Simulation summary

## AgKPaTe<sub>3</sub> (Cmcm)
r2SCAN+rVV10 results
mean Bader basin volume (K): 22.2 Å³
mean Bader basin volume (Ag): 22.6 Å³
mean Bader basin volume (Pa): 23.1 Å³
mean Bader basin volume (Te): 43.3 Å³

## AlNiTb (P-62m)
r²SCAN results
mean Bader basin volume (Tb): 17.2 Å³
mean Bader basin volume (Ni): 22.7 Å³
mean Bader basin volume (Al): 14.1 Å³

## NbRh<sub>2</sub>Si (P4/mmm)
r²SCAN results
mean Bader basin volume (Rh): 16.5 Å³
mean Bader basin volume (Nb): 14.3 Å³
mean Bader basin volume (Si): 8.8 Å³

## AgRhSnS3 (Cmcm)
r²SCAN results
mean Bader basin volume (Ag): 24.2 Å³
mean Bader basin volume (Rh): 14.2 Å³
mean Bader basin volume (Sn): 21.0 Å³
mean Bader basin volume (S): 22.0 Å³

## CH<sub>3</sub>Cl<sub>3</sub>Te (P2<sub>1</sub>/c)
r2SCAN+rVV10 results
mean Bader basin volume (C): 11.9 Å³
mean Bader basin volume (H): 6.3 Å³
mean Bader basin volume (Te): 21.5 Å³
mean Bader basin volume (Cl): 31.6 Å³

## TbCo2In (Pmma)
r²SCAN results
mean Bader basin volume (Tb): 17.8 Å³
mean Bader basin volume (Co): 14.3 Å³
mean Bader basin volume (In): 26.2 Å³

## LaRuZn<sub>2</sub> (Pnma)
r²SCAN results
mean Bader basin volume (La): 22.6 Å³
mean Bader basin volume (Ru): 21.7 Å³
mean Bader basin volume (Zn): 17.0 Å³

## C14H9BrOS (P21)
r2SCAN+rVV10 results
mean Bader basin volume (C): 10.1 Å³
mean Bader basin volume (H): 6.1 Å³
mean Bader basin volume (O): 14.6 Å³
mean Bader basin volume (S): 25.9 Å³
mean Bader basin volume (Br): 34.1 Å³

## AcB<sub>2</sub>CoFe (I-4m2)
r²SCAN results
mean Bader basin volume (Ac): 23.7 Å³
mean Bader basin volume (Fe): 11.7 Å³
mean Bader basin volume (Co): 11.9 Å³
mean Bader basin volume (B): 12.1 Å³

## MgPt<sub>5</sub>ScSi<sub>2</sub> (P4/mmm)
r²SCAN results
mean Bader basin volume (Sc): 11.1 Å³
mean Bader basin volume (Mg): 5.2 Å³
mean Bader basin volume (Pt): 20.7 Å³
mean Bader basin volume (Si): 11.1 Å³

## Fe<sub>2</sub>Ta<sub>3</sub> (P4/mmm)
r²SCAN results
mean Bader basin volume (Ta): 15.8 Å³
mean Bader basin volume (Fe): 14.2 Å³

## LiCm<sub>2</sub>RuO<sub>6</sub> (P2<sub>1</sub>/c)
r²SCAN results
mean Bader basin volume (Li): 2.9 Å³
mean Bader basin volume (Cm): 16.1 Å³
mean Bader basin volume (Ru): 9.6 Å³
mean Bader basin volume (O): 12.2 Å³

## La<sub>5</sub>Se<sub>6</sub>Y (C2/m)
r2SCAN+rVV10 results
mean Bader basin volume (La): 23.4 Å³
mean Bader basin volume (Y): 16.5 Å³
mean Bader basin volume (Se): 32.4 Å³

## K3VSi2O7 (Cmcm)
r2SCAN+U results
mean Bader basin volume (K): 18.1 Å³
mean Bader basin volume (V): 8.2 Å³
mean Bader basin volume (Si): 2.8 Å³
mean Bader basin volume (O): 15.2 Å³

## NiPdV<sub>2</sub> (P4/mmm)
r²SCAN results
mean Bader basin volume (V): 10.5 Å³
mean Bader basin volume (Ni): 14.0 Å³
mean Bader basin volume (Pd): 16.9 Å³

## Ba3AgGa4 (Pmmn)
r²SCAN results
mean Bader basin volume (Ba): 31.2 Å³
mean Bader basin volume (Ag): 25.6 Å³
mean Bader basin volume (Ga): 31.0 Å³

## Al<sub>2</sub>FeTi<sub>2</sub> (I4<sub>1</sub>/amd)
r²SCAN results
mean Bader basin volume (Ti): 11.7 Å³
mean Bader basin volume (Fe): 24.5 Å³
mean Bader basin volume (Al): 15.2 Å³

## Ag<sub>2</sub>K<sub>2</sub>PaSe<sub>4</sub> (C2/m)
r2SCAN+rVV10 results
mean Bader basin volume (K): 21.4 Å³
mean Bader basin volume (Ag): 20.1 Å³
mean Bader basin volume (Pa): 21.2 Å³
mean Bader basin volume (Se): 34.0 Å³

## C<sub>22</sub>H<sub>24</sub>CdCl<sub>2</sub>N<sub>8</sub>O<sub>2</sub>S<sub>2</sub> (P-1)
r2SCAN+rVV10 results
mean Bader basin volume (Cd): 15.1 Å³
mean Bader basin volume (C): 9.4 Å³
mean Bader basin volume (O): 14.7 Å³
mean Bader basin volume (N): 12.8 Å³
mean Bader basin volume (H): 6.1 Å³
mean Bader basin volume (S): 22.5 Å³

## NaCaFe2Si4O12 (P1)
r2SCAN+U results
mean Bader basin volume (Na): 8.0 Å³
mean Bader basin volume (Ca): 11.6 Å³
mean Bader basin volume (Fe): 8.4 Å³
mean Bader basin volume (Si): 2.8 Å³
mean Bader basin volume (O): 14.4 Å³

## Sc3Ag8 (C2/m)
r²SCAN results
mean Bader basin volume (Sc): 11.4 Å³
mean Bader basin volume (Ag): 20.7 Å³

## Ga<sub>2</sub>NiY<sub>5</sub> (Pbam)
r²SCAN results
mean Bader basin volume (Y): 18.8 Å³
mean Bader basin volume (Ni): 33.2 Å³
mean Bader basin volume (Ga): 35.9 Å³

## Hf6Co16Si7 (Fm-3m)
r²SCAN results
mean Bader basin volume (Hf): 13.8 Å³
mean Bader basin volume (Co): 12.0 Å³
mean Bader basin volume (Si): 12.2 Å³

## AgKSbSe<sub>3</sub> (P2<sub>1</sub>/m)
r2SCAN+rVV10 results
mean Bader basin volume (K): 21.3 Å³
mean Bader basin volume (Ag): 19.6 Å³
mean Bader basin volume (Sb): 20.4 Å³
mean Bader basin volume (Se): 33.7 Å³